Computed values

CdTiO2S (P4/mmm) / LDA / cell volume V (5 atoms): 69.47 Å³
trigonal Sn2SbAuTe5 (P3m1) / PET-OMAD-S (machine-learned potential) / cell volume V: 258.1 Å³ / number of atoms in the cell: 9 / volume per atom: 28.68 Å³
triclinic MgGaAlSeSTe2 (P1) / MACE-MPA-0 (machine-learned potential) / cell volume V: 202.8 Å³ / number of atoms in the cell: 7
Ca2Au2Ga (C2/m) / r²SCAN+D4+SOC / cell volume V: 225.5 Å³ / number of formula units Z: 2
tetragonal Sc-Zr-Nb compound ScZr2Nb12 (I4/mmm) / r2SCAN / cell volume V: 576.0 Å³ / number of formula units Z: 2
orthorhombic hafnium tantalum carbide HfTaC (Pnma) / r2SCAN / cell volume V (Z = 4): 179.2 Å³
orthorhombic yttrium iron scandium oxide YFeSc2O6 (Ibca) / r²SCAN+U / cell volume V: 983.2 Å³ / number of formula units Z: 8 / volume per atom: 12.29 Å³
triclinic scandium gallium arsenide ScGa5As (P1) / r2SCAN / cell volume V: 1130 Å³ / number of formula units Z: 8
monoclinic cesium cerium silver telluride Cs2CeAg2Te4 (C2/m) / r²SCAN+rVV10 / cell volume V: 634.3 Å³ / number of formula units Z: 2
tetragonal Cs2AgBiI4Br2 (I4/mmm) / PET-MAD-S 1.6 (machine-learned potential) / cell volume V: 833.5 Å³ / number of formula units Z: 2
rhombohedral indium gallium phosphide In6GaP7 (R3) / GAM / cell volume V (hexagonal axes, 42 atoms): 1069 Å³
rhombohedral Li2NbSbO6 (R3) / r2SCAN / cell volume V (hexagonal axes): 337.2 Å³ / number of atoms in the cell: 30
fcc Ni / MACE-MPA-0 (machine-learned potential) / cell volume V: 43.66 Å³ / number of atoms in the cell: 4 / volume per atom: 10.92 Å³
trigonal Fe-Co compound Fe7Co2 (P-3m1) / PBEsol / cell volume V: 99.11 Å³ / number of formula units Z: 1 / volume per atom: 11.01 Å³
monoclinic indium oxide In2O3 (C2/m) / r2SCAN / cell volume V (20 atoms): 264.0 Å³ / volume per atom: 13.20 Å³
hexagonal strontium hydride SrH2 (P63/mmc) / SCAN / cell volume V (6 atoms): 83.01 Å³
tetragonal Sr-Pt-Cd-Ga compound Sr2PtCd3Ga4 (P-4m2) / r2SCAN / cell volume V: 226.6 Å³ / number of formula units Z: 1
tetragonal Mn-Co-Al compound MnCoAl (P4/nmm) / PET-OMat-S (machine-learned potential) / cell volume V: 69.70 Å³ / number of atoms in the cell: 6 / volume per atom: 11.62 Å³
monoclinic YMg2SbN4 (P2/c) / r²SCAN+rVV10 / cell volume V: 186.2 Å³ / number of atoms in the cell: 16
rhombohedral SnInSeS (R3m) / SevenNet-0 (machine-learned potential) / cell volume V (hexagonal axes, Z = 3): 342.1 Å³ / volume per atom: 28.51 Å³
cubic CdTe / PET-MAD-S 1.6 (machine-learned potential) / cell volume V (8 atoms): 281.6 Å³
monoclinic cobalt fluoride Co2F7 (C2/c) / r²SCAN+U / cell volume V: 479.5 Å³ / number of formula units Z: 4
tetragonal Mg-La-Zn compound MgLa4Zn (P4/mmm) / PET-MAD-S 1.6 (machine-learned potential) / cell volume V: 187.0 Å³ / number of formula units Z: 1
HfGeAs (P4/nmm) / r2SCAN / cell volume V (6 atoms): 110.7 Å³